DFT results

Fr2WOCl5 in I4mm
functional: HSE12
unit cell volume: 584.8 Å³
number of formula units Z: 2
volume per atom: 32.49 Å³

Nb6NiBi2 in P-62m
functional: r2SCAN
unit-cell volume: 172.0 Å³
number of atoms in the cell: 9

NbW2MoSi8 in Cmmm
functional: PBEsol
unit-cell volume: 326.4 Å³
number of atoms in the cell: 24

MgAu5 in P-62m
functional: r2SCAN
remark: doubtful
unit cell volume: 104.6 Å³
number of atoms in the cell: 6